Ni2YCe2Si2 (R-3m); r2SCAN meta-GGA; energy above hull 29 meV/atom; cohesive energy 5.08 eV/atom; states at Fermi level 0.72 per eV per atom; unenhanced Sommerfeld coefficient 11.90 mJ/(mol K²); density 6.90 g/cm³
YbRa2B6O12 (R-3); r2SCAN meta-GGA; energy above hull 0.0 meV/atom; cohesive energy 6.50 eV/atom; states at Fermi level 0.15 per eV per atom; unenhanced Sommerfeld coefficient 7.3 mJ/(mol K²); density 5.36 g/cm³; formation energy with spin-orbit coupling -2.867 eV/atom
inverse perovskite AlSc3N; r2SCAN meta-GGA; lowest optical phonon at the zone centre (negative if imaginary) 226.4 cm⁻¹; mean linear thermal expansion coefficient at 300 K 7.599 10⁻⁶/K; mean Grüneisen parameter at 300 K 1.269; heat capacity at constant pressure at 300 K 108.60 J/(mol K); entropy at 298.15 K 110.95 J/(mol K)
IrCo7Ti8 (I4/mmm), under 12 GPa pressure; PBEsol+DMFT; electronic heat capacity coefficient γ 75.09 mJ/(mol K²)